Within TASK, a sheet of SnZnS2 (two layers, parallel, S over S) is found to have a calculated energy gap of 0.0 eV. Within r²SCAN, Pd6In2Sb (P-62m) is found to have a DOS(EF) (with SOC) of 0.35 per eV per atom. V4W3 (I4/mmm) was studied in PET-OMat-S (machine-learned potential), where its wavenumber of the lowest-lying optical phonon at the Brillouin zone centre (negative if imaginary) equals 53.36 cm^-1. Within GGA-PBEsol, B6SbP5 (P31m) (remark: doubtful) is found to have a static dielectric constant κ of 10.